| compound | space group | method | avg. distance from Ta to its 11 NNs [Å] |
|---|---|---|---|
| tantalum arsenide TaAs2 | #12 | DFT (r2SCAN) | 2.862 |